DFT results

Calculations on a (10$\bar{3}$)-oriented surface of monoclinic cerium ytterbium sulfide (CeYb$_3$S$_6$) [P2$_1$/m, #11] (S-terminated, with 2 S beneath) with r2SCAN+rVV10 yield a γ$_{surf}$ of 0.8 J/m2.